Simulation summary

Compound  Space group  Case  Method  Remark  Result
Ba2CaBi2  Ibam  -  r2SCAN+rVV10  -  formation energy -1.1 eV atom⁻¹
P-3m1 MgCl2(0001) on P42/mnm NiF2(100)  -  -  r2SCAN+rVV10  -  work of separation W_sep 0.202 J/m2; shortest distance across the interface 3.05 Å; dipole-induced potential shift at the interface -0.236 eV
chalcopyrite Ga0.5Al0.5As  -  Ge_Al  the study of a defect in HSE06 (on r2SCAN's structures)  -  defect acceptor ionization energy EA − EV calculated with HSE06 2.04 eV
orthorhombic Al5Cu2Ca  Immm  -  r2SCAN  -  CIE L* 84; CIELAB a* -4; CIELAB b* -3; chroma (C*ab) 5
monoclinic C10H15NO3  P2_1  -  HSE06  -  computed electronic band gap 6.2 eV
rhombohedral Zn3Mg2S2Te3  R3m  uniaxial strain ε = -1% along [1-100]  PET-MAD-S 1.6 (machine-learned potential)  -  energy difference ΔE with respect to the unstrained lattice 0.427 meV per atom; uniaxial stress σ (positive in tension) -0.556 GPa
tetragonal Hg2CdMgS4  I-42m  -  HSE06  -  electron effective mass m* 0.16 mₑ
monoclinic UEu2O5  C2/c  -  r2SCAN  -  formation energy -3.5 eV atom⁻¹
La2IrZnC  P4/mmm  -  r2SCAN  -  shortest Ir–C bond length 1.93 Å; shortest La–C bond length 2.69 Å; shortest La–Zn bond length 3.31 Å
rhombohedral SmTlSe2  R-3m  electrons  r2SCAN+SOC  -  300 K Seebeck coefficient when doped to 1e+18 carriers per cubic centimeter -630 μV/K; 300 K Seebeck coefficient when doped to 1e+19 carriers per cubic centimeter -432 μV/K; 300 K Seebeck coefficient when doped to 1e+20 carriers per cubic centimeter -239 μV/K; 300 K Seebeck coefficient when doped to 1e+21 carriers per cubic centimeter -74 μV/K
tetragonal ordered BeTe0.5Se0.5  P-4m2  -  r2SCAN  -  effective mass of electrons in the (001) plane 0.29 mₑ; electron effective mass along the c axis 0.63 mₑ
triclinic Cu23Lu24SbO72  P-1  -  r2SCAN+U  -  ρ 8.80 g cm⁻³; energy relative to competing phases 78 meV per atom
orthorhombic Cu5Ni6Rh  Immm  -  PBEsol  -  ρ 9.700 g cm⁻³; mean NN distance 2.474 Å; length of lattice vector a 3.512 Å; b lattice parameter 7.102 Å; unit-cell edge length c 10.61 Å; Rh-site bond length averaged over the 12 nearest neighbours 2.513 Å
NbMn2Pt  P4/mmm  -  r2SCAN+SOC  -  MAE/V -8.82 MJ/m³; anisotropy energy E_ani -1.1 meV per magnetic atom; spin magnetization 0.96 T
C10H5BrF6O3S  P-1  -  r2SCAN+rVV10  -  electron effective mass along [010] 4.2 mₑ; effective electron mass at 16° to the c direction 19 mₑ
Al (001)–PtSi (210) (MnP type) interface  -  -  r2SCAN+rVV10  this method failed its lab check  work of separation W_sep 2.33 J/m2; adhesion work (no more than twice the surface energy of the metal) 2.33 J/m2; Young–Dupré contact angle 19 degrees
tetragonal SnInCu  P4/nmm  -  BEEF-vdW  -  formation energy 0.0 eV atom⁻¹
tetragonal ordered Mg0.125Cd0.875Te  I-42m  -  PET-OMAD-S (machine-learned potential)  -  volume per atom 34 A^3/atom
monoclinic Zn2Ca2SrP4  C2/m  -  PBEsol+D3(BJ)  -  computed electronic band gap 0.0 eV
ZnC6H2O4N2·2H2O  P-1  Cl on O's site, site 2i at 0.44 0.29 0.13, in equilibrium with the phases into which the crystal would decompose  r2SCAN+rVV10 with HSE06 band edges  further charges may be stable  formation energy in the +1 charge state with the Fermi level at the valence band maximum -1.30 eV
orthorhombic KSb3O4Cl2  Amm2  121Sb Mössbauer spectrum  r2SCAN  -  mean IS (vs. InSb) -6.16 mm/s
Cs2LiGdBr6  Fm-3m  -  r2SCAN+rVV10 shifted to the HSE06 gap  -  photon energy hν at the 10 per micron onset of direct absorption 6.29 eV; direct optical absorption coefficient α at λ = 589 nm 0.00 per μm; ideal solar cell efficiency η (thickness L = 0.5 μm, direct absorption) 0.0 %
BiSnSbO6  P312  Sb vacancy  r2SCAN with HSE06 band edges  further charges may be stable  (0/-1) defect level above the top of the valence band 0.75 eV; (0/-1) defect level below the bottom of the conduction band 2.70 eV; (-1/-2) defect level above the top of the valence band 1.00 eV; (-1/-2) defect level below the bottom of the conduction band 2.45 eV; (-2/-3) defect level above the top of the valence band 1.13 eV; (-2/-3) defect level below the bottom of the conduction band 2.32 eV
trigonal Au2LaBaAs2  P-3m1  -  HSE06  -  computed electronic band gap 0.0 eV
YMnW2O8  Pc  -  r2SCAN+U  -  computed minimum direct band gap 1.59 eV
Y3Ni2PdIn3  P-62m  -  r2SCAN  -  computed electronic band gap 0.0 eV
monoclinic RhAl15Cu8O32  C2/m  -  r2SCAN+U  -  total magnetic moment per atom 0.0 μB/atom
triclinic C26H22Bi2Br6S4  P-1  -  HSE06  -  computed electronic band gap 2.7 eV
orthorhombic copper chromate  Cmcm  -  r2SCAN+U+rVV10  -  ρ 4.31 g cm⁻³; energy relative to competing phases -23 meV per atom
monoclinic Ga2In2BAs5 (010)  Cm  film 7.9 angstroms in thickness  PBEsol  -  surface formation energy 0.5 J/m2
Sr2FeRhO6  R-3  -  r2SCAN+U  -  ρ 5.92 g cm⁻³
cubic germanium(IV) bromide  I-43m  -  r2SCAN+rVV10  -  formation energy -0.6 eV atom⁻¹